Simulation summary

Au2Y6Se3S (C2/m, monoclinic); r2SCAN; V/N 24.3 Å^3/atom
Ta2Ga2Cu3CaO12 (Pn-3, cubic); r2SCAN; V/N 10.4 Å^3/atom
PbTi4O9 (C2); MACE-MPA-0 (machine-learned potential); V/N 14.4 Å^3/atom
rocksaline WMgN2; PET-OMAD-S (machine-learned potential); V/N 9.6 Å^3/atom